In₂AlSbAs₂ (I4̄m2) by PBEsol (remark: without LO-TO splitting) => maximum zone-center phonon frequency (no LO-TO splitting) 324 cm⁻¹